{"compound": "La8Sn5As", "space_group": "I-4", "method": "r2SCAN", "compression modulus [GPa]": 50}
{"compound": "MnPd2 intermetallic", "space_group": "Pnma", "method": "PBEsol+DMFT at 600 K with a fixed double counting", "magnetic-ion contribution to the states at the poorer edge of the DMFT gap (0 if there is no gap or a wide band sets it) [%]": 0.00}